Computed values

MoTa3 (No. 11); r2SCAN; Ta–Mo nearest-neighbor distance: 2.70 Å
alpha-Al2O3 (R-3c), La on Al's site next to a vacancy of Al; HSE06 (remark: La_Al–v_Al(-3) may not be converged; La_Al–v_Al can rearrange into a lower defect); charge-state transition level (1-/3-) referenced to the VBM: 2.39 eV; charge-state transition level (1-/3-) under the CBM: 5.72 eV
AlMn2TiC2 (No. 194); r2SCAN; color coordinate L*: 78; CIELAB a* (+ red, − green): -3; CIELAB b* (+ yellow, − blue): 5; colour coordinate C* (CIELAB): 6
CuBaSb (No. 194); HSE06 + SOC; Seebeck tensor component Saa at 300 K without doping: 24 μV/K; Seebeck tensor component Saa at 600 K without doping: 23 μV/K; Seebeck tensor component Saa at 900 K without doping: 21 μV/K; intrinsic Scc(300 K): -72 μV/K; intrinsic Scc(600 K): -56 μV/K; intrinsic Scc(900 K): -34 μV/K
LaCsP4O12 (No. 4), r²SCAN-relaxed geometry; DD-RSH-CAM with spin-orbit coupling; calculated band gap: 10.14 eV
CdO (F-43m); HSE06 + SOC; intrinsic electrical conductivity divided by the relaxation time at 600 K: 0.00060 ×10¹⁸ per Ω m s; intrinsic electrical conductivity divided by the relaxation time at 900 K: 0.026 ×10¹⁸ per Ω m s
TaW7 (P4/mmm), (100) surface, ending in 4 W over TaW3; r2SCAN; work function Φ: 4.82 eV
OsErB4 (No. 55); r2SCAN; bare Drude plasma energy: 3.00 eV; lowest of the three principal unscreened plasma energies: 2.70 eV; lowest plasmon frequency: 21.94 eV; solar absorptance of an opaque sample: 55 %; visible transmittance T_vis at a film thickness of 10 nm: 34 %; width of the photon-energy range with hyperbolic dispersion: 0.00 eV
InAuPd4 (No. 12), at 9 GPa; r2SCAN; first-shell In bond distance (max.): 2.830 Å; relative volume variation: -4.735 %
ZrSc2Si2 (No. 127); r2SCAN; Zr quadrupolar coupling magnitude: 38.8 MHz; max. NQR freq. (Zr): 11.6 MHz; Si-site Vzz: -2.45 ×10²¹ V/m²; ηQ(Si): 0.56
Na4CuMo3O12 (P-1); r2SCAN shifted to the HSE06 gap; lowest photon energy with direct absorption coefficient α_dir ≥ 1 μm⁻¹: 3.99 eV; calculated energy difference ΔE (absorption onset minus band gap): 0.01 eV; lowest photon energy with direct absorption coefficient α_dir ≥ 10 μm⁻¹: 5.93 eV; α_dir(589 nm): 0.00 per μm; ideal solar cell efficiency for a 0.5 μm thick absorber with direct absorption only: 0.0 %
Re3Nb2Hf (No. 123); r2SCAN; heat of formation: -0.38 eV/atom
In2Sc4O (No. 139); r2SCAN; bulk elastic modulus: 83 GPa
ordered Zn0.5Hg0.5S0.5Se0.5 (No. 10); WC; mean density of states in a window of roughly ±0.2 eV centred on EF: 0.279 states/eV per atom
Al2TiSi (No. 139), (110) slab; r2SCAN; E_surf: 1.49 J/m²
PdY3O (No. 63); r2SCAN; (ρλ)_max (worst transport axis): 49.9 ×10⁻¹⁶ Ω m²
magnesium thioaluminate (No. 82); r2SCAN; heat of formation: -1.39 eV/atom
RhNiBa2O6 (No. 225); r2SCAN+U; Ba-site Vzz: 0.69 ×10²¹ V/m²; ηQ(Ba): 0.00; Ba quadrupolar coupling magnitude: 3.93 MHz; max. NQR freq. (Ba): 1.96 MHz; Ni-site Vzz: -0.12 ×10²¹ V/m²; ηQ(Ni): 0.00
CuPt6La2B (No. 166); r2SCAN; plasma frequency: 3.26 eV; √⟨v_F²⟩: 4.83 ×10⁵ m/s; bulk resistivity × electron mean free path: 23.1 ×10⁻¹⁶ Ω m²; minimum unscreened plasma frequency: 2.48 eV; Drude plasma energy (maximum over directions): 3.59 eV; electrical resistivity times electron mean free path (ρ·λ) for transport along the best axis: 19.3 ×10⁻¹⁶ Ω m²
copper(I) oxide (No. 224), interstitial lanthanum diffusion, cuprite, q=+3; HSE06 (remark: The lowest form's or the saddle's largest moves, in the smaller cell and then in HSE06, add up to over 0.8 Å, so HSE06's value is less sure); three-dimensional migration energy: 0.29 eV
ZnBeSi2As4 (No. 82), holes; HSE06 + SOC; highest power factor normalised by the relaxation time at 300 K with a Seebeck coefficient of magnitude no less than 100 microvolts per K: 8.0 ×10¹⁰ W/(m K² s); highest power factor normalised by the relaxation time at 600 K with a Seebeck coefficient of magnitude no less than 100 microvolts per K: 32 ×10¹⁰ W/(m K² s)
BeHfB (No. 187); r2SCAN; absorption cross section per particle volume (C_abs/V) for a small sphere immersed in water, 400 to 700 nm: 29 μm²/μm³; absorption cross section per particle volume (C_abs/V) for a small sphere immersed in water, 700 to 1350 nm: 7.1 μm²/μm³
C15 Zn2Hf (No. 227); r2SCAN+rVV10; Hf spin magnetic moment ms: 0.60 μ_B
cadmium sulphide (No. 160); r2SCAN+rVV10 and r2SCAN; frequency of the strongest IR mode: 236 cm-1; IR intensity of the most intense mode: 360 km/mol; total integrated IR intensity: 549 km/mol; largest ωLO among the polar modes: 300 cm-1; vs expt.: CdS (P63mc): zone-centre LO phonon = 38 meV (approximate value)
NaCdSb (Pnma); r2SCAN+rVV10; energy above the ground-state hull: 10 meV per atom; E_coh per atom: 2.18 eV/atom; ρ_calc: 5.39 g/cm3; E_form (SOC): -0.424 eV/atom
Zn3CrTi4 (No. 123); r2SCAN; plasma frequency: 2.73 eV; √⟨v_F²⟩: 2.98 ×10⁵ m/s; bulk resistivity × electron mean free path: 20.9 ×10⁻¹⁶ Ω m²; minimum unscreened plasma frequency: 0.65 eV; Drude plasma energy (maximum over directions): 3.31 eV; electrical resistivity times electron mean free path (ρ·λ) for transport along the best axis: 14.3 ×10⁻¹⁶ Ω m²
Bi3Mn2Sb3O14 (R-3m), (01-12) surface, ending in half a plane of Bi2Sb2 over O; r2SCAN+U; surface LUMO depth below the bulk conduction band minimum: 1.12 eV; isotropic part of the surface stress tensor (positive for tension): 1.9 N/m
Ta4NbW4 (I4/mmm); r2SCAN; width of the photon-energy range with hyperbolic dispersion: 0.00 eV; avg. Im ε_inter for λ from 800 to 2500 nm: 29
MoAg2I4O14 (No. 15); r2SCAN, corrected for spin-orbit coupling; heat of formation: -0.61 eV/atom
ordered HgGeAs0.5P1.5 (No. 5); HSE06 + SOC; Seebeck coeff. (intrinsic, 3rd most conductive direction, 300 K): -679 μV/K; Seebeck coeff. (intrinsic, 3rd most conductive direction, 600 K): -331 μV/K; Seebeck coeff. (intrinsic, 3rd most conductive direction, 900 K): -211 μV/K
K3Na2LiTeO6 (Cc), electrons; r2SCAN + SOC; S at carrier concentration 1e+18 cm⁻³ and T = 600 K: -486 μV/K; S at carrier concentration 1e+19 cm⁻³ and T = 600 K: -290 μV/K; S at carrier concentration 1e+20 cm⁻³ and T = 600 K: -119 μV/K
ordered Ta2.5Nb2.5W (No. 12), vanadium dopant on a tantalum site (next to 6 Nb, 6 Ta and 2 W), 1 in every 15 substituted; r2SCAN; cell length a: 9.813 Å; lattice constant b: 4.611 Å; c: 9.802 Å; mean distance between the dopant and its 14 nearest neighbours: 2.990 Å; change in average atomic volume: -0.727 %